{"formula": "KAgO", "sg": "I4/mmm", "xc": "r²SCAN+rVV10", "formation energy [eV/atom]": -0.89}
{"formula": "YGaN2", "sg": "P-4m2", "xc": "PBEsol", "lowest optical phonon at the zone centre (negative if imaginary) [cm⁻¹]": 161.3, "mean lattice thermal conductivity at 300 K [W/(m K)]": 21.31, "lattice thermal conductivity across the c axis at 300 K [W/(m K)]": 25.98, "lattice thermal conductivity along the c axis at 300 K [W/(m K)]": 11.97, "mean lattice thermal conductivity at 300 K with a single isotope of each element [W/(m K)]": 21.52}
{"formula": "Ba2Rh", "sg": "P-3m1", "xc": "PBE", "formation energy [eV/atom]": -0.17}
{"formula": "ordered Ta0.5Nb0.5C", "sg": "P4/mmm", "xc": "LDA", "lowest optical phonon at the zone centre (negative if imaginary) [cm⁻¹]": 184.7}